Formula	Symmetry	Functional	Field gradient Vzz (Cu) [×10²¹ V/m²]	Field gradient's asymmetry (Cu)	Quadrupole coupling size (Cu) [MHz]	Highest NQR line (Cu) [MHz]	Field gradient Vzz (Mn) [×10²¹ V/m²]	Field gradient's asymmetry (Mn)
Cu2 Mn1 S3 Se1 Sn1	Cm	r2SCAN	1.61	0.42	8.58	4.42	1.45	0.79